Simulation summary

Task: estimate the HSEsol result for Sn2ZrHfPb4O12 (No. 38) (remark: doubtful: it includes the strain energy of another functional's geometry).
Answer: enthalpy of mixing ΔH_mix from the Pmm2 end members Pb2ZrSnO6 and Pb2HfSnO6 0.072 meV atom⁻¹